{"formula": "rhombohedral Hf2FeCo3", "sg": "R-3m", "xc": "r²SCAN", "absolute local spin moment on Hf including SOC [μ_B]": 0.33, "absolute local spin moment on Fe including SOC [μ_B]": 2.55, "absolute local spin moment on Co including SOC [μ_B]": 1.38, "net spin moment μS from a spin-orbit calculation [μB per formula unit]": 5.10}
{"formula": "monoclinic Tl2CaNpS4", "sg": "P2/m", "xc": "r²SCAN+rVV10 shifted to the HSE06 gap", "calculated onset energy in excess of the band gap Eg [eV]": 0.74, "photon energy at which the direct absorption coefficient reaches 10 μm⁻¹ [eV]": 3.08, "absorption coefficient at 589 nm from direct transitions [per μm]": 0.27, "maximum theoretical PV efficiency for a 0.5-micrometer-thick absorber (direct absorption only) [%]": 11.6}